DFT results

PBEsol predicts that LaC8 [P6/mmm] has a cell volume V (9 atoms) of 100.2 Å³. r²SCAN predicts that Co2Pd5Cu [I4/mmm] has a unit cell volume (16 atoms) of 222.4 Å³. r²SCAN+rVV10 gives MgTe [P42/mmc, #131] a unit-cell volume (Z = 2) of 130.4 Å³. r²SCAN predicts that Ga4GeSb2Se [I-42m, #121] has a cell volume V (Z = 2) of 421.3 Å³. r²SCAN gives Ti2TaC3 [P-3m1, #164] a cell volume of 62.94 Å³ and a number of formula units Z of 1. r²SCAN predicts that Tm2Mn3Si5 [P4/mnc, #128] has a volume of the conventional unit cell (40 atoms) of 602.8 Å³ and a volume per atom of 15.07 Å³. PET-MAD-S 1.6 (machine-learned potential) predicts that Ruddlesden-Popper Sr2ZrO4 [I4/mmm] has a volume of the unit cell (14 atoms) of 216.5 Å³. r²SCAN predicts that Mn6NiGaSn [P3m1, #156] has a conventional cell volume (9 atoms) of 132.5 Å³ and a volume per atom of 14.72 Å³. HSE06 gives MgAl2O4 [Cmcm, #63] a cell volume V of 237.6 Å³, a number of atoms in the cell of 28 and a volume per atom of 8.487 Å³. PBEsol gives body-centered cubic Au a unit-cell volume of 34.14 Å³, a number of atoms in the cell of 2 and a volume per atom of 17.07 Å³. HSE12s gives Hf3ZrSn2 [P-4m2, #115] a volume of the conventional unit cell of 135.6 Å³ and a number of formula units Z of 1. GFN1-xTB (tight binding) predicts that InGaN2 [R3m] has a unit cell volume (hexagonal axes) of 179.2 Å³ and a number of formula units Z of 3.